We ran r2SCAN meta-GGA on Ba2RhAgGa in P4/nmm (remark: metallic, and in good metals electrons carry most of the heat) and found that its Pugh ratio (K/G) is 1.82, its longitudinal wave velocity is 2.65 km s⁻¹, its S-wave velocity VS is 1.49 km s⁻¹, its mean sound speed is 1.66 km s⁻¹, its Debye temperature θD is 155 K and its amorphous limit of the lattice thermal conductivity is 0.31 W/m-K.
When Zr2NiPdCu2Ga2 in P-4m2 is calculated with r2SCAN meta-GGA (remark: metallic, and in good metals electrons carry most of the heat), the Pugh ratio (K/G) is 4.45, the longitudinal wave velocity is 4.84 km s⁻¹, the S-wave velocity VS is 2.01 km s⁻¹, the mean sound speed is 2.28 km s⁻¹, the Debye temperature θD is 275 K and the amorphous limit of the lattice thermal conductivity is 0.81 W/m-K.
We ran r2SCAN+rVV10 on C18H30CdN4O6S2 in P-1 and found that its Pugh ratio (K/G) is 2.36, its longitudinal wave velocity is 3.85 km s⁻¹, its S-wave velocity VS is 2.00 km s⁻¹, its mean sound speed is 2.24 km s⁻¹, its Debye temperature θD is 323 K and its amorphous limit of the lattice thermal conductivity is 1.0 W/m-K.
We ran r2SCAN+rVV10 on MgBi2 intermetallic in C2/m (remark: metallic, and in good metals electrons carry most of the heat) and found that its Pugh ratio (K/G) is 3.20, its longitudinal wave velocity is 2.45 km s⁻¹, its S-wave velocity VS is 1.15 km s⁻¹, its mean sound speed is 1.29 km s⁻¹, its Debye temperature θD is 125 K and its amorphous limit of the lattice thermal conductivity is 0.28 W/m-K.
When the yttrium manganese fluoride Y2MnF8 in C2/m is calculated with r2SCAN+U, the Pugh ratio (K/G) is 2.05, the longitudinal wave velocity is 5.51 km s⁻¹, the S-wave velocity VS is 3.00 km s⁻¹, the mean sound speed is 3.34 km s⁻¹, the Debye temperature θD is 437 K and the amorphous limit of the lattice thermal conductivity is 1.2 W/m-K.
When Na2Au intermetallic in I4/mcm is calculated with r2SCAN meta-GGA (remark: metallic, and in good metals electrons carry most of the heat), the Pugh ratio (K/G) is 2.21, the longitudinal wave velocity is 2.82 km s⁻¹, the S-wave velocity VS is 1.50 km s⁻¹, the mean sound speed is 1.67 km s⁻¹, the Debye temperature θD is 170 K and the amorphous limit of the lattice thermal conductivity is 0.38 W/m-K.
We ran r2SCAN meta-GGA on Hf5AlSn2 in I4/mcm (remark: metallic, and in good metals electrons carry most of the heat) and found that its Pugh ratio (K/G) is 2.13, its longitudinal wave velocity is 4.18 km s⁻¹, its S-wave velocity VS is 2.25 km s⁻¹, its mean sound speed is 2.51 km s⁻¹, its Debye temperature θD is 271 K and its amorphous limit of the lattice thermal conductivity is 0.63 W/m-K.
We ran r2SCAN+rVV10 on GeAs2Se4 in R-3m and found that its Pugh ratio (K/G) is 1.50, its longitudinal wave velocity is 3.84 km s⁻¹, its S-wave velocity VS is 2.28 km s⁻¹, its mean sound speed is 2.52 km s⁻¹, its Debye temperature θD is 265 K and its amorphous limit of the lattice thermal conductivity is 0.58 W/m-K.
When RuPd4Al5 intermetallic in P4/mmm is calculated with r2SCAN meta-GGA (remark: metallic, and in good metals electrons carry most of the heat), the Pugh ratio (K/G) is 2.25, the longitudinal wave velocity is 6.04 km s⁻¹, the S-wave velocity VS is 3.19 km s⁻¹, the mean sound speed is 3.57 km s⁻¹, the Debye temperature θD is 441 K and the amorphous limit of the lattice thermal conductivity is 1.2 W/m-K.
We ran r2SCAN meta-GGA on Rh3Bi in Pm-3m (remark: metallic, and in good metals electrons carry most of the heat) and found that its Pugh ratio (K/G) is 2.13, its longitudinal wave velocity is 4.93 km s⁻¹, its S-wave velocity VS is 2.65 km s⁻¹, its mean sound speed is 2.96 km s⁻¹, its Debye temperature θD is 349 K and its amorphous limit of the lattice thermal conductivity is 0.90 W/m-K.
When CaZn2(O2)(PO4)2 in C2/c is calculated with r2SCAN meta-GGA, the Pugh ratio (K/G) is 2.96, the longitudinal wave velocity is 4.86 km s⁻¹, the S-wave velocity VS is 2.34 km s⁻¹, the mean sound speed is 2.63 km s⁻¹, the Debye temperature θD is 329 K and the amorphous limit of the lattice thermal conductivity is 0.93 W/m-K.
We ran r2SCAN+rVV10 on C2H7O8P2Yb in P-1 and found that its Pugh ratio (K/G) is 1.85, its longitudinal wave velocity is 4.39 km s⁻¹, its S-wave velocity VS is 2.46 km s⁻¹, its mean sound speed is 2.74 km s⁻¹, its Debye temperature θD is 379 K and its amorphous limit of the lattice thermal conductivity is 1.1 W/m-K.